Simulation summary

orthorhombic perovskite strontium molybdate(IV) (Imma), biaxial ε_∥ = +0.8%, (001) plane
functional: DFT (r2SCAN)
volume: 13 Å³/atom

CdI2-type SiS2 (P-3m1), sheet, 3 layers
functional: rMS-RPBEl
hole conductivity effective mass (directional harmonic mean): 0.343 m_e

Co2FePd2Pt4 (Cm)
functional: DFT (PBEsol)
theoretical bandgap energy: 0.0 eV

Ti3VRh12 (P4/mmm)
functional: DFT (r2SCAN)
ε_1 at 633 nm: 0.89
imaginary part of the dielectric constant at a wavelength of 633 nm: 50

CuSScSe2Sr (Cmcm)
functional: DFT (r2SCAN)
modulus of elasticity in shear: 38.1 GPa
Young's modulus E: 94.9 GPa
Poisson ratio (ν): 0.25
density: 4.95 g/cm3
B: 62.3 GPa
elastic anisotropy (universal index): 0.25

Se5Zr (Cmcm), (021) facet, top layer 2 Se, then Se and, on the other side, top layer Se, then Se and Se
functional: r²SCAN+rVV10
avg. surface energy γ_s: 0.30 J m-2
half the trace of the mean surface stress tensor (tensile positive): 0.3 N/m

Ca2Ge4PdPt3 (P-4m2)
functional: DFT (r2SCAN)
Ca 3d PDOS at E_F (states/eV/Ca atom): 0.34
Pd 4d PDOS at E_F (states/eV/Pd atom): 0.33
Pt 5d PDOS at E_F (states/eV/Pt atom): 0.32
Ge 4s PDOS at E_F (states/eV/Ge atom): 0.051
Ge 4p PDOS at E_F (states/eV/Ge atom): 0.43

VB/O-terminated diamond(110)
functional: r²SCAN with HSE06 band edges
remark: this method failed its lab check
electron Schottky barrier: 2.88 eV
hole Schottky barrier: 2.42 eV

Ti0.75Re0.25 (P63/mmc), random alloy
functional: DFT (r2SCAN)
remark: The cell didn't keep the structure that is given, since the atoms of one kind of site moved 0.41 Å together, its atoms lie 0.40 Å (rms) from their sites and it was strained by 11%, so its values are those of a distorted form
average interatomic distance between bonded Ti atoms: 2.93 Å
⟨Ti–Re⟩ bond length: 2.85 Å
average interatomic distance between bonded Re atoms: 2.90 Å

Ag2BaO7Ta2 (I4/mmm)
functional: DFT (r2SCAN)
linear pressure coefficient of E_g: 13.2 meV/GPa
theoretical band-gap deformation potential dE_g/d ln V: -2.04 eV
theoretical dE_g^dir/d ln V: -2.58 eV
B: 155 GPa

calcium fluoride (CaF2) (Fm-3m), substitutional O on the F site neighboring a native F interstitial
functional: PBE0
remark: O_F–F_i(+2) has rearranged away from the named sites; the host may rearrange around O_F(+2)
association energy (O_F^2+ + F_i^0 → (O_F–F_i)^2+, positive means attraction): 1.34 eV

CaLaZn4 (Immm)
functional: DFT (r2SCAN)
bulk modulus: 53 GPa

3C-Ag(111)/hexagonal LaGa2(0001)
functional: r²SCAN+rVV10
interface separation energy: 2.08 J m-2
minimum interfacial distance: 2.58 Å
contact potential across the interface: 0.185 eV

In2SnTe4 (I-4), electron transport
functional: r²SCAN + SOC
remark: The undoped crystal's own electrons and holes change the coefficient by 10 μV/K or more up to 10¹⁸ per cm³ at 600 K and up to 10¹⁹ at 900 K, and the second set's often at heavier doping and lower temperature too. Those values hang on the gap, and on giving electrons and holes the same relaxation time. r2SCAN usually makes a gap too narrow. HSE06 gives these bands a gap of 0.66 eV
peak thermoelectric power factor per relaxation time at room temperature: 15 ×10¹⁰ W/(m K² s)
peak thermoelectric power factor per relaxation time at 600 K: 32 ×10¹⁰ W/(m K² s)
peak thermoelectric power factor per relaxation time at 900 K: 45 ×10¹⁰ W/(m K² s)

BiIr4S8 (C2/m)
functional: DFT (r2SCAN)
single-crystal elastic constant C46: 14.2 GPa

glassy Al0.56Lu0.33Si0.11O1.555
functional: r²SCAN+rVV10
remark: a learned potential made the glass
harmonic specific heat at 500 K: 0.539 kJ/(kg K)
harmonic specific heat at 600 K: 0.564 kJ/(kg K)

H2Li3O9P2V (C2/m)
functional: hybrid DFT (HSE06)
highest V on-site moment magnitude within atom-centered spheres: 1.56 Bohr magnetons

Al2BaZn (R-3m), (11-20) facet, film thickness 4.3 Å
functional: DFT (PBEsol)
theoretical bandgap energy: 0.0 eV

BaZn(CO3)F2 (P63/m), electrons
functional: PBEsol on HSE06 bands
maximum phonon energy: 192 meV

Br2PSbSr4 (I-4m2), at p = 1 GPa
functional: DFT (r2SCAN)
lowest zone-center optical phonon frequency (negative if imaginary): 43.70 cm-1
mean high-frequency relative permittivity: 5.630
mean long-wavelength refractive index: 2.373

Ca3O9Si2Sn (P21/c), 119Sn Mössbauer resonance
functional: DFT (r2SCAN)
δ_IS (Sn, rel. to CaSnO3 or SnO2): 0.11 mm/s
electric quadrupole splitting at the tin nucleus: -0.86 mm/s
electric field gradient V_zz at Sn: 9.22 ×10²¹ V/m²
asymmetry parameter of the electric field gradient at Sn: 0.88

Ta2C (Pnma)
functional: DFT (r2SCAN)
minimum Ta–C interatomic distance: 2.17 Å

CsRb3Cl4 (Pm-3m)
functional: r²SCAN+rVV10
⟨V_Bader⟩(Cs): 37.4 Å³
⟨V_Bader⟩(Rb): 29.8 Å³
⟨V_Bader⟩(Cl): 40.1 Å³

Ni3In (P63/mmc), Ti substituting for In, 1 in 6
functional: DFT (PBEsol)
lattice parameter along the a axis: 5.222 Å
c-axis length: 4.163 Å
average nearest-neighbor distance at the 12-coordinate dopant site: 2.564 Å
change in average atomic volume: -1.692 %